Compound	Space group	Case	measured	Theory	Remark	Result
orthorhombic CrVO4	Cmcm	temperature: 300	-	r2SCAN	without scattering by spins	κL along the highest-κ direction at room temperature (r2SCAN, BTE) 28.63 W m-1 K-1; directionally averaged lattice thermal conductivity κl at room temperature for a monoisotopic composition (Peierls–Boltzmann equation, r2SCAN) 27.76 W m-1 K-1; lattice thermal conductivity κa at room temperature from r2SCAN BTE calculations 28.63 W m-1 K-1; component of the lattice thermal conductivity tensor along b at room temperature (DFT-r2SCAN, BTE) 26.09 W m-1 K-1; lattice contribution to the c-axis thermal conductivity at room temperature from Boltzmann transport theory at the r2SCAN level 28.15 W m-1 K-1
germanium(IV) sulfide	I-42d	-	GeS2 (phase not stated): band gap 3.4 eV	HSE06	-	theoretical bandgap 3.70 eV
Fe2CoNi3	P2/m	-	-	r2SCAN	-	ρ_calc 8.714 g/cm3; mean NN distance 2.473 angstrom; lattice parameter along the a axis 4.333 angstrom; cell parameter along the b axis 2.489 angstrom; c 6.126 angstrom; β angle of the conventional unit cell 90.07 °
Cr2Mn3Ga	P4/mmm	-	-	r2SCAN	-	plasma energy 4.06 eV; rms band velocity at the Fermi level 3.79 ×10⁵ m/s; product of electrical resistivity ρ and carrier mean free path λ 13.0 ×10⁻¹⁶ Ω m²; lowest Drude plasma frequency 2.46 eV; maximum plasma frequency 4.66 eV; resistivity–mean free path product along the best axis 10.2 ×10⁻¹⁶ Ω m²
ScInS2	R-3m	electron transport	-	r2SCAN + spin-orbit coupling	The undoped crystal's own electrons and holes change the coefficient by 10 μV/K or more up to 10¹⁸ per cm³ at 600 K and up to 10¹⁹ at 900 K, and the second set's often at heavier doping and lower temperature too. Those values, of which some even have their sign reversed, hang on the gap, and on giving electrons and holes the same relaxation time. r2SCAN usually makes a gap too narrow. HSE06 gives these bands a gap of 0.82 eV	900 K Seebeck coefficient when doped to 1e+18 carriers per cubic centimeter 60 μV/K; 900 K Seebeck coefficient when doped to 1e+19 carriers per cubic centimeter -401 μV/K; 900 K Seebeck coefficient when doped to 1e+20 carriers per cubic centimeter -335 μV/K; 900 K Seebeck coefficient when doped to 1e+21 carriers per cubic centimeter -158 μV/K
TaRu3	P-6m2	at 600 K	-	r2SCAN	metallic, and in good metals electrons carry most of the heat; by r2SCAN, their part is 32 W/(m K) at 300 K; the lattice part leaves out scattering by electrons, so may be too high	phonon thermal conductivity 6.2 W m-1 K-1; isotopically pure κph 6.4 W m-1 K-1; lattice thermal conductivity at a crystallite size of 100 nm 5.4 W m-1 K-1; phononic thermal diffusivity 2.2 mm²/s; heat capacity at constant volume (Cv) 2.79 MJ/(m³ K); specific-heat-weighted anharmonic phonon linewidth in percent of frequency 1.7
Ni-MOF-74 (C8H2Ni2O6)	-	-	-	r2SCAN+rVV10	-	average partial charge on nickel by Bader partitioning 1.35 e; average partial charge on hydrogen by Bader partitioning 0.10 e; average partial charge on carbon by Bader partitioning 0.56 e; average partial charge on oxygen by Bader partitioning -1.23 e
amorphous aluminum zirconium oxide (Zr/(Al+Zr) = 0.4)	-	-	-	r2SCAN with HSE06's shift	a learned potential made the glass	theoretical Tauc band gap 5.494 eV; n at 633 nm 1.917
LaNiSi3	I4mm	-	-	r2SCAN	-	ΔHf -0.67 eV per atom
RbGaCr2O8	C2/m	nickel replacing gallium (Ni_Ga), in equilibrium with the phases into which the crystal would decompose	-	r2SCAN with HSE06 band edges	-	formation energy E_f of the defect with charge +1 for a Fermi level at the top of the valence band -0.33 eV; formation energy E_f of the defect with charge 0 for a Fermi level at the top of the valence band 0.81 eV; formation energy E_f of the defect with charge -1 for a Fermi level at the top of the valence band 2.56 eV
lead bromide iodide	P3m1	-	-	r2SCAN+rVV10	-	average volume per atom 38.6 Å³/atom
Cs2Rb3KF6	C2/m	-	-	r2SCAN	-	theoretical bandgap 6.23 eV